DFT results

Ca2AuGa (space group Fm-3m) was studied in HSE, where its cell volume (Z = 4) equals 392.8 Å³ and its volume per atom equals 24.55 Å³.